Within r2SCAN, Pd2AuTl (P42/mmc) (at 2 GPa) is found to have a cell parameter a of 6.716 angstrom, a lattice parameter c of 6.102 angstrom, a mass density of 14.82 g/cm³, an average nearest-neighbor distance of 2.817 angstrom, a d_min(Au–first shell) of 2.811 angstrom and a maximum distance from Au to its first-shell neighbors of 3.358 angstrom.
Within r²SCAN+rVV10, SrB2Br8 (C2/c) is found to have a closest B–Br contact distance of 1.95 angstrom and a closest Sr–Br contact distance of 3.09 angstrom.